1. Zr6RuInSi (P-6): PET-MAD-S 1.6 (machine-learned potential) volume of the unit cell 189.9 Å³, number of atoms in the cell 9